First-principles data

According to r²SCAN with HSE06 band edges, a native nitrogen interstitial (N(i)) in Ca3BN3 [No. 123] has a (2−/3−) charge transition level above the VBM of 1.03 eV and a (2−/3−) charge transition level below the CBM of 0.30 eV.

According to rev-vdW-DF2, ordered Hf0.25Zr0.75S0.25Te1.75 [No. 156] (biaxial ε∥ = +1.6%, (0001) plane) has a density of states within about 0.4 eV of the Fermi energy of 0.345 states/eV per atom, a strain energy of 3.401 meV/atom and an average of the two in-plane principal stresses (tension taken as positive) of 1.267 GPa.

According to r²SCAN, CaMg4Au2 [No. 136] has a K0 of 56 GPa.

According to r²SCAN, the (110) facet of Mo3Mn [No. 123] has a specific surface energy of 2.63 J m⁻².

At the r²SCAN level, Cu6CrO8 [No. 2] shows a shear modulus of 45 GPa and a Young's modulus of 120 GPa.

According to HSE06 with spin–orbit coupling, conduction-band electrons in IrPTe [No. 61] has a highest power factor normalised by the relaxation time at 300 K of 6.9 ×10¹⁰ W/(m K² s), a highest power factor normalised by the relaxation time at 600 K of 19 ×10¹⁰ W/(m K² s) and a highest power factor normalised by the relaxation time at 900 K of 32 ×10¹⁰ W/(m K² s).

According to r²SCAN+rVV10, C15H11CrNO3 [No. 2] has a heat of formation of -0.19 eV per atom.

At the r²SCAN+rVV10 shifted to the HSE06 gap level, KTlSnSe2 [C2/m] shows a zero-frequency electronic refractive index of 2.66, an optical permittivity ε_opt of 7.08, a n(589 nm) of 2.93, a birefringence in the long-wavelength limit of 0.185, a birefringence at 589 nm of 0.195 and a direct absorption onset at α = 1 μm⁻¹ of 1.62 eV.